First-principles data

Ta-V-Mo compound Ta$_2$VMo$_3$ in P4/mmm, (101) face, 6.0 Å film by PBEsol => DOS near E$_F$ (about ±0.2 eV) 1.063 states/eV per atom
V-In compound V$_3$In in Pm$\bar{3}$n by r2SCAN => E$_{form}$ 0.1 eV per atom